compound  symmetry  system  theory  remark  result
B1 MgSe  -  iron-on-magnesium substitution (Fe_Mg)  HSE06 hybrid DFT  -  transition level above valence band (+1/0) 0.42 eV; transition level below conduction band (+1/0) 2.23 eV
GaSCl  R3m  -  PET-MAD-S 1.6+D3(BJ) (machine-learned potential)  -  volume 23 Å³/atom
β-Zn2P2O7  C2/m  self-trapped hole  r2SCAN meta-GGA  -  trapping energy 0.65 eV; level above valence band 2.44 eV; distortion energy 1.79 eV
IrCoSe6  P-1  -  r2SCAN meta-GGA  -  interband ε2 (0.5 eV) 6.7; interband ε2 (0.75 eV) 11; interband ε2 (1 eV) 14; interband ε2 (1.25 eV) 14; interband ε2 (1.5 eV) 18; interband ε2 (2 eV) 17
AlW2TiC2  P63/mmc  -  r2SCAN meta-GGA  -  resistivity times mean free path along worst axis 28.6 ×10⁻¹⁶ Ω m²
CuPbF6(0 1 0) surface  P-1  -  r2SCAN+U+rVV10  may be polar  surface energy 0.9 J/m2
Ga2Fe3  R-3m  -  GGA-PBEsol  -  current weighted mean free path at 300 K 12 nm; currents spin polarisation towards the majority 81 %
AlInP2(100) (P-4m2) [zincblende (110)] with a CaCd2As2(10-11) (P-3m1) overlayer  -  -  r2SCAN+rVV10  -  work of separation 0.576 J/m²; shortest distance across 2.49 Å; interface dipole -0.887 eV